DFT results

Compound, Symmetry, Method, Remark, Result
monoclinic GaCl₃, C2/m, GGA-PBE, -, calculated bandgap 4.2 eV
hexagonal ZrRu₃B₂, P6/mmm, r²SCAN, -, ⟨q_Bader⟩(Zr) 1.62 e; ⟨q_Bader⟩(Ru) -0.38 e; ⟨q_Bader⟩(B) -0.24 e
Gd2OSeF2, P63/m, r²SCAN, the magnetic order is undecided, total magnetic moment per atom 0.0 Bohr magnetons per atom
amorphous Ge₃₇Sb₂₇S₃₆, -, r²SCAN+rVV10, a learned potential made the glass, density 4.505 g cm⁻³; Young's modulus 34.591 GPa; CN_avg 3.067; average bond length d_avg 2.510 angstrom; ΔE_f -0.066 eV/atom